Calculated properties

Q: What does r²SCAN give for CTh (space group C2/m, #12)?
A: The unit cell volume (16 atoms) is 320.0 Å³.

Q: What does r2SCANh give for BaEr2O5Zn (space group Pnma, #62)?
A: The unit cell volume is 481.7 Å³ and the number of formula units Z is 4.

Task: estimate the optPBE-vdW result for Cr2MnMo6W3 (space group Imm2, #44).
Answer: volume of the conventional unit cell 358.0 Å³ and number of formula units Z 2

Q: What does r²SCAN give for AlGe2O6Tl (space group I41/a, #88)?
A: The cell volume (Z = 16) is 2598 Å³.

Q: What does PET-OMAD-S (machine-learned potential) give for CuAu-ordered AlGaN2?
A: The volume of the unit cell is 43.72 Å³ and the number of atoms in the cell is 4.

Q: What does r²SCAN give for La2O4Si (space group Pc, #7)?
A: The volume of the unit cell is 915.0 Å³, the number of atoms in the cell is 56 and the volume per atom is 16.34 Å³.

Task: estimate the r²SCAN result for Ba2Y2Ag2S4TeSe (space group Amm2).
Answer: cell volume V 651.9 Å³, number of atoms in the cell 24 and volume per atom 27.16 Å³

Q: What does r²SCAN give for As12O20Ti (space group I23, #197)?
A: The unit-cell volume (Z = 2) is 838.2 Å³.

Task: estimate the LDA result for Al4SSe2Te (space group P3m1, #156).
Answer: cell volume V (8 atoms) 196.9 Å³

Q: What does r²SCAN give for FeB-type HfSi (space group Pnma, #62)?
A: The conventional cell volume is 135.3 Å³ and the number of atoms in the cell is 8.

Task: estimate the r²SCAN result for FK5O16Pr4Si4 (space group I-4, #82).
Answer: cell volume (Z = 2) 850.2 Å³

Q: What does PET-OMAD-S (machine-learned potential) give for Cu3Se2 (space group R32, #155)?
A: The unit-cell volume (hexagonal axes) is 242.1 Å³ and the number of formula units Z is 3.

Q: What does PET-MAD-S 1.6 (machine-learned potential) give for MgPt3 (space group Pm-3m, #221)?
A: The cell volume is 60.70 Å³, the number of formula units Z is 1 and the volume per atom is 15.17 Å³.

Q: What does PBEsol+U give for Cl4CsF2KMn (space group I-4m2, #119)?
A: The cell volume (18 atoms) is 440.6 Å³.

Q: What does PBE+D3(BJ) give for NbSeTe (space group P3m1)?
A: The conventional cell volume (12 atoms) is 272.2 Å³ and the volume per atom is 22.68 Å³.

Q: What does r²SCAN give for GaOs2Ta2 (space group R-3m, #166)?
A: The cell volume V (hexagonal axes, Z = 3) is 232.1 Å³ and the volume per atom is 15.47 Å³.

Q: What does r²SCAN give for CaNi4Sn12 (space group Im-3, #204)?
A: The unit cell volume (34 atoms) is 773.8 Å³.

Q: What does GGA-PBE give for MoW (space group R-3m, #166)?
A: The unit cell volume (hexagonal axes) is 98.24 Å³, the number of atoms in the cell is 6 and the volume per atom is 16.37 Å³.

Q: What does r²SCAN give for Al2InNP2 (space group Cm, #8)?
A: The unit-cell volume is 216.1 Å³, the number of atoms in the cell is 12 and the volume per atom is 18.00 Å³.

Task: estimate the rVV10 result for D022 Al3Ti (space group I4/mmm, #139).
Answer: conventional cell volume (Z = 2) 126.9 Å³

Q: What does r²SCAN give for Ga2O6TiZn (space group C2, #5)?
A: The volume of the unit cell (Z = 16) is 1731 Å³.

Q: What does LDA give for CdCoInNi (space group F-43m, #216) (remark: not the ground state)?
A: The conventional cell volume is 223.4 Å³, the number of atoms in the cell is 16 and the volume per atom is 13.96 Å³.

Task: estimate the r²SCAN result for InN6W2Y (space group C2/c, #15).
Answer: unit cell volume (40 atoms) 580.8 Å³

Task: estimate the optPBE-vdW result for HgGeS (space group Pmmn).
Answer: unit cell volume (6 atoms) 161.8 Å³ and volume per atom 26.97 Å³